Task: estimate the r2SCAN+rVV10 result for BaAgSb (P-62m).
Answer: shear modulus 20 GPa and Young's modulus 52 GPa

Q: What does DFT (r2SCAN) give for CaHfN₂ (R-3m, no. 166)?
A: The shear modulus is 141 GPa, the Young's modulus is 337 GPa, the Poisson ratio is 0.19, the density is 7.88 g/cm³, the hydrostatic bulk modulus is 181 GPa and the universal anisotropy index is 0.07.

Q: What does r2SCAN+rVV10 give for silver thioarsenate (Pmn2₁, no. 31)?
A: The shear modulus is 13 GPa and the Young's modulus is 37 GPa.

Q: What does DFT (r2SCAN) give for TbReB₄ (Pbam, no. 55)?
A: The shear modulus is 205 GPa, the Young's modulus is 479 GPa, the Poisson ratio is 0.17, the density is 10.3 g/cm³, the hydrostatic bulk modulus is 240 GPa and the universal anisotropy index is 0.02.

Q: What does DFT (r2SCAN) give for MnCo₄Ge₆ (I-42m, no. 121)?
A: The shear modulus is 73 GPa and the Young's modulus is 187 GPa.

Q: What does DFT (r2SCAN) give for RuSb (Pnma, no. 62)?
A: The shear modulus is 59.8 GPa, the Young's modulus is 159 GPa, the Poisson ratio is 0.33, the density is 10 g/cm³, the hydrostatic bulk modulus is 155 GPa and the universal anisotropy index is 1.6.

Q: What does DFT (r2SCAN) give for PdAu₄Zn (C2/m, no. 12)?
A: The shear modulus is 20.6 GPa, the Young's modulus is 59.2 GPa, the Poisson ratio is 0.44, the density is 16.1 g/cm³, the hydrostatic bulk modulus is 152 GPa and the universal anisotropy index is 3.9.

Task: estimate the DFT (r2SCAN) result for Cu₂TiSn (P4/mmm, no. 123).
Answer: shear modulus 57.8 GPa, Young's modulus 150 GPa, Poisson ratio 0.30, density 7.93 g/cm³, hydrostatic bulk modulus 124 GPa and universal anisotropy index 0.50

Q: What does DFT (r2SCAN) give for CoNi₃ (P6₃/mmc, no. 194)?
A: The shear modulus is 80 GPa.

Task: estimate the r2SCAN+rVV10 result for BaCaZnBi₂ (Cmc2₁, no. 36).
Answer: shear modulus 23.2 GPa, Young's modulus 57.6 GPa, Poisson ratio 0.24, density 6.71 g/cm³, hydrostatic bulk modulus 36.0 GPa and universal anisotropy index 0.65

Task: estimate the DFT (r2SCAN) result for La₂Pt₆Sn (C2/m, no. 12).
Answer: shear modulus 44.4 GPa, Young's modulus 121 GPa, Poisson ratio 0.36, density 14.4 g/cm³, hydrostatic bulk modulus 149 GPa and universal anisotropy index 0.35

Task: estimate the r2SCAN+rVV10 result for SbI₂Cl (P-1, no. 2).
Answer: shear modulus 4 GPa and Young's modulus 11 GPa

Q: What does DFT (r2SCAN) give for Pd₂CuZn₉ (P-1, no. 2)?
A: The shear modulus is 28.8 GPa, the Young's modulus is 79.7 GPa, the Poisson ratio is 0.38, the density is 8.65 g/cm³, the hydrostatic bulk modulus is 115 GPa and the universal anisotropy index is 8.6.

Q: What does DFT (r2SCAN) give for Y₃RuIr₂In₂Sn (Amm2, no. 38)?
A: The shear modulus is 34.4 GPa, the Young's modulus is 94.0 GPa, the Poisson ratio is 0.37, the density is 9.60 g/cm³, the hydrostatic bulk modulus is 117 GPa and the universal anisotropy index is 0.81.

Q: What does DFT (r2SCAN) give for Hf3S4 (Cmmm)?
A: The shear modulus is 54.2 GPa, the Young's modulus is 140 GPa, the Poisson ratio is 0.29, the density is 8.33 g/cm³, the hydrostatic bulk modulus is 113 GPa and the universal anisotropy index is 2.4.

Task: estimate the r2SCAN+rVV10 result for AsS₂ (P-1, no. 2).
Answer: shear modulus 11.2 GPa, Young's modulus 27.1 GPa, Poisson ratio 0.21, density 3.18 g/cm³, hydrostatic bulk modulus 13.4 GPa and universal anisotropy index 6.9

Task: estimate the DFT (r2SCAN) result for Zr₄AsTe₅ (R-3m, no. 166).
Answer: shear modulus 18 GPa and Young's modulus 45 GPa

Q: What does DFT (r2SCAN) give for Zr₃NiIr₂In₂Al (Amm2, no. 38)?
A: The shear modulus is 61.6 GPa, the Young's modulus is 163 GPa, the Poisson ratio is 0.32, the density is 10 g/cm³, the hydrostatic bulk modulus is 149 GPa and the universal anisotropy index is 2.0.

Task: estimate the DFT (r2SCAN) result for BeHf6N4 (C2/m).
Answer: shear modulus 136 GPa and Young's modulus 335 GPa

Task: estimate the r2SCAN+rVV10 result for MoSCl (F-43m, no. 216).
Answer: shear modulus 43 GPa and Young's modulus 106 GPa

Q: What does DFT (r2SCAN) give for Ta₂Co₃Si (P6₃/mmc, no. 194)?
A: The shear modulus is 135 GPa, the Young's modulus is 346 GPa, the Poisson ratio is 0.28, the density is 12.6 g/cm³ and the hydrostatic bulk modulus is 265 GPa.

Task: estimate the DFT (r2SCAN) result for La2MgIn (P4/mmm).
Answer: shear modulus 21.1 GPa, Young's modulus 54.2 GPa, Poisson ratio 0.29, density 5.54 g/cm³, hydrostatic bulk modulus 42.5 GPa and universal anisotropy index 3.7

Task: estimate the DFT (r2SCAN) result for Ni₂Ga₃ (P-3m1, no. 164).
Answer: shear modulus 76.8 GPa, Young's modulus 196 GPa, Poisson ratio 0.27, density 7.98 g/cm³, hydrostatic bulk modulus 143 GPa and universal anisotropy index 0.19

Task: estimate the r2SCAN+U result for bilayer manganite Sr₂LaMn₂O₇.
Answer: shear modulus 87.5 GPa, Young's modulus 221 GPa, Poisson ratio 0.26, density 5.92 g/cm³, hydrostatic bulk modulus 153 GPa and universal anisotropy index 0.01

Q: What does DFT (r2SCAN) give for Sc5As2P2 (Cmce)?
A: The shear modulus is 52.8 GPa, the Young's modulus is 133 GPa, the Poisson ratio is 0.26, the density is 4.27 g/cm³, the hydrostatic bulk modulus is 91.0 GPa and the universal anisotropy index is 0.53.

Q: What does DFT (PBEsol) give for Ta₆Nb₂O₁₃F₁₁ (C2/m, no. 12)?
A: The shear modulus is 71 GPa and the Young's modulus is 184 GPa.

Q: What does DFT (r2SCAN) give for Rh2O3 (R-3c)?
A: The shear modulus is 112 GPa and the Young's modulus is 293 GPa.

Task: estimate the r2SCAN+rVV10 result for EuBi₂ (I4₁/amd, no. 141).
Answer: shear modulus 24.1 GPa, Young's modulus 61.1 GPa, Poisson ratio 0.27, density 10.1 g/cm³, hydrostatic bulk modulus 43.5 GPa and universal anisotropy index 0.43

Q: What does DFT (r2SCAN) give for PbZn₄SiTeO₁₀ (Pnma, no. 62)?
A: The shear modulus is 52.2 GPa, the Young's modulus is 136 GPa, the Poisson ratio is 0.30, the density is 6.17 g/cm³, the hydrostatic bulk modulus is 116 GPa and the universal anisotropy index is 0.06.

Q: What does DFT (r2SCAN) give for HfTiN₂ (I4₁/amd, no. 141)?
A: The shear modulus is 178 GPa, the Young's modulus is 439 GPa, the Poisson ratio is 0.24, the density is 9.91 g/cm³, the hydrostatic bulk modulus is 279 GPa and the universal anisotropy index is 0.24.

Task: estimate the DFT (r2SCAN) result for BiPdO₃ (P2₁/m, no. 11).
Answer: shear modulus 55.0 GPa, Young's modulus 146 GPa, Poisson ratio 0.32, density 9.34 g/cm³, hydrostatic bulk modulus 130 GPa and universal anisotropy index 0.95

Q: What does DFT (r2SCAN) give for Ca₆ZnIn (I4/mmm, no. 139)?
A: The shear modulus is 16.4 GPa, the Young's modulus is 40.2 GPa, the Poisson ratio is 0.22, the density is 2.52 g/cm³, the hydrostatic bulk modulus is 24.1 GPa and the universal anisotropy index is 0.73.